DFT results

crystal	space group	theory	result
Ca6Y2O9	P-3m1	r2SCAN	volume of the unit cell 236.5 Å³; number of formula units Z 1
Mn3Ga2Al	Cmmm	PBE	volume of the unit cell 160.2 Å³; number of formula units Z 2; volume per atom 13.35 Å³
AlAgCu2	P4mm	MACE-MPA-0 (machine-learned potential)	volume of the unit cell (4 atoms) 56.13 Å³; volume per atom 14.03 Å³
Zr2Ga3	Cmcm	r2SCAN	volume of the unit cell 367.1 Å³; number of atoms in the cell 20; volume per atom 18.36 Å³